First-principles data

Crystal	Space group	Functional	Remark	Result
WCr₂	No. 194	DFT (r2SCAN)	-	unit cell volume (Z = 4) 155.0 Å³; volume per atom 12.92 Å³
Zr2AlC MAX phase	P63/mmc	DFT-PBEsol	-	unit cell volume (8 atoms) 136.0 Å³
BiSF	No. 186	PET-MAD-S 1.6+D3(BJ) (machine-learned potential)	-	unit cell volume 128.3 Å³; number of formula units Z 2; volume per atom 21.38 Å³
CaGaGeH	No. 156	DFT (r2SCAN)	-	unit cell volume (Z = 1) 69.98 Å³; volume per atom 17.49 Å³
LiBa₂LaTi₄O₁₂	No. 139	SevenNet-l3i5 (machine-learned potential)	-	unit cell volume (40 atoms) 499.1 Å³
wurtzite GaAs	P63mc	DFT (r2SCAN)	-	unit cell volume (Z = 2) 91.57 Å³; volume per atom 22.89 Å³
Ho4OsGe	Pnma	r2SCAN+rVV10	-	unit cell volume 575.3 Å³; number of atoms in the cell 24
Li₂SrCaCl₆	No. 146	r2SCAN+rVV10	-	unit cell volume (hexagonal axes, 30 atoms) 706.5 Å³
MnRhPt₁₄	No. 38	DFT (r2SCAN)	-	unit cell volume 485.8 Å³; number of atoms in the cell 32
Nb₃V₂W₃	No. 65	DFT (r2SCAN)	-	unit cell volume (16 atoms) 256.3 Å³
iron monoantimonide (FeSb)	No. 194	MACE-MPA-0 (machine-learned potential)	not the ground state	unit cell volume 70.74 Å³; number of atoms in the cell 4; volume per atom 17.69 Å³
CsLiHgS₂	No. 67	r2SCAN+rVV10	-	unit cell volume 507.4 Å³; number of formula units Z 4; volume per atom 25.37 Å³